* BaYCuTe3 (P21/m): r²SCAN+rVV10 calculated energy band gap 0.56 eV
* rhombohedral CeNa$_2$KI$_6$ (R3): HSE calculated energy band gap 4.30 eV